Simulation summary

When Pb3BiV3O12 (Cc) is calculated with r²SCANh, the unit cell volume (76 atoms) is 1250 Å³.

We ran r²SCAN+U on Tl2CdNiF6 (Fm-3m) and found that its unit cell volume is 609.2 Å³, its number of formula units Z is 4 and its volume per atom is 15.23 Å³.

When Ta4GaTe4S4 (F-43m) is calculated with GGA-PBE, the unit cell volume is 1315 Å³ and the number of atoms in the cell is 52.

When MgSiN2 (Pmc21) is calculated with r²SCAN, the unit cell volume (8 atoms) is 84.56 Å³.

When Sn2Cd3BaO8 (Pm) is calculated with vdW-DF3-opt2, the unit cell volume (Z = 1) is 193.0 Å³ and the volume per atom is 13.79 Å³.

When AlBiH6 (Fm-3m) is calculated with DFT-LDA, the unit cell volume is 443.4 Å³, the number of atoms in the cell is 32 and the volume per atom is 13.85 Å³.

When BaNiS3 (P63/mmc) is calculated with r²SCAN, the unit cell volume (Z = 2) is 218.3 Å³.

We ran r²SCAN on HfZrAu2Ga2 (P-6m2) and found that its unit cell volume is 110.0 Å³ and its number of formula units Z is 1.

We ran r²SCAN+rVV10 on PdNa2Br6 (P-31m) and found that its unit cell volume (9 atoms) is 245.5 Å³.

We ran TM on YNiCuSi2 (I-4m2) and found that its unit cell volume (Z = 2) is 148.8 Å³ and its volume per atom is 14.88 Å³.

We ran PET-OMAD-S (machine-learned potential) on InGaP2 (P3m1) and found that its unit cell volume is 91.00 Å³ and its number of atoms in the cell is 4.

We ran PBE+D3(BJ) on MoW2S4Se2 (Cm) and found that its unit cell volume is 325.9 Å³ and its number of atoms in the cell is 18.